Calculated properties

GeSb4Po7 (P-3m1, trigonal) by r2SCAN+rVV10 → cell volume (12 atoms) 401.9 Å³, volume per atom 33.49 Å³
Li3Hg (I4/mmm) by r2SCAN → unit cell volume 277.0 Å³, number of atoms in the cell 16
nickel titanium oxide (NiTi11O24) (C2/m, monoclinic) by r2SCAN → cell volume V 1619 Å³, number of formula units Z 4
rubidium potassium tantalum oxide (RbK2TaO8) (I-4, tetragonal) by MACE-MPA-0 (machine-learned potential) → unit cell volume (24 atoms) 407.3 Å³
Ta3W2Ru (P4/mmm) by HSE06 → cell volume 98.39 Å³, number of atoms in the cell 6
hexagonal tungsten silicide (P6_422, hexagonal) by PET-OMAD-S (machine-learned potential) → conventional cell volume 119.9 Å³, number of atoms in the cell 9
A15 SnV3 by PET-OMat-S (machine-learned potential) → unit cell volume (Z = 2) 122.3 Å³, volume per atom 15.28 Å³
cadmium thiochromite thiospinel by revTPSS → conventional cell volume 1083 Å³, number of atoms in the cell 56
KCu2Se2 (I4/mmm) by PBEsol → unit cell volume (Z = 2) 207.6 Å³
Ni3Y2Ge3Si2 (Ibam, orthorhombic) by PBE → unit cell volume 639.2 Å³, number of atoms in the cell 40
scandium cobalt silicide (Sc2Co2Si) (Immm, orthorhombic) by PBEsol → cell volume 147.0 Å³, number of formula units Z 2
mercury zinc telluride (Hg2ZnTe3) (I-4m2, tetragonal) by LAK → volume of the unit cell (12 atoms) 422.5 Å³
Li3TaO4 (P2/c) by HSE06 → unit cell volume 149.3 Å³, number of atoms in the cell 16, volume per atom 9.330 Å³
hafnium cobalt silicide (Hf2CoSi2) (C2/m, monoclinic) by PET-OMat-S (machine-learned potential) → volume of the unit cell (Z = 4) 311.4 Å³, volume per atom 15.57 Å³
manganese osmium silicide (Mn2OsSi) (F-43m, cubic) by r2SCAN → volume of the conventional unit cell 194.9 Å³, number of atoms in the cell 16
CsGe2F7 (P2, monoclinic) by r2SCAN+rVV10 → unit cell volume 181.5 Å³, number of formula units Z 1
CoCuSn2 (P-3m1) by SOGGA → unit-cell volume (4 atoms) 68.32 Å³, volume per atom 17.08 Å³
Na3MgC2O6Cl (Fd-3, cubic) by r2SCAN → unit cell volume 2744 Å³, number of formula units Z 16
boron nitride (Fmm2, orthorhombic) by LDA → volume of the unit cell 69.00 Å³, number of atoms in the cell 8, volume per atom 8.625 Å³
Bi2Sb2S3Te3 (Cm, monoclinic) by MACE-MPA-0+D3(BJ) (machine-learned potential) → unit cell volume (20 atoms) 571.7 Å³
ordered Ba0.5Sr0.5Au5 (P6/mmm, hexagonal) by PBEsol → cell volume V 252.2 Å³, number of atoms in the cell 12
NiRh2 intermetallic (Cmcm, orthorhombic) by r2SCAN → volume of the unit cell (12 atoms) 154.9 Å³, volume per atom 12.91 Å³
RbGeSbBr6 (P312, trigonal) by SevenNet-l3i5 (machine-learned potential) → cell volume V (Z = 1) 361.0 Å³
inverse Heusler AlCoTi2 by EAM (force field) → cell volume V 257.8 Å³, number of formula units Z 4
Cu3Al5 (Pmmm) by MS-PBEl → volume of the unit cell (8 atoms) 113.2 Å³
Ag2Mo2O7 (P-1) by HSE06 (remark: doubtful: the cell may not be fully relaxed) → volume of the conventional unit cell (Z = 2) 314.9 Å³, volume per atom 14.31 Å³
Ga4BPAs4 (Imm2, orthorhombic) by GFN1-xTB (tight binding) → unit cell volume (20 atoms) 426.7 Å³
CuCNS (P6_3mc, hexagonal) by PBEsol → conventional cell volume (Z = 2) 132.8 Å³
niobium palladium germanide (NbPd4Ge) (C2/c, monoclinic) by r2SCAN → unit cell volume (Z = 4) 364.8 Å³
neodymium nickel silicide (NdNiSi2) (Cmcm, orthorhombic) by r2SCAN → unit cell volume 274.7 Å³, number of formula units Z 4
Ga2SiS (I-42d, tetragonal) by PBEsol → unit cell volume (16 atoms) 341.2 Å³
ZrTeSeCl2 (Cm, monoclinic) by vdW-DF3-opt1 → unit cell volume (20 atoms) 503.4 Å³, volume per atom 25.17 Å³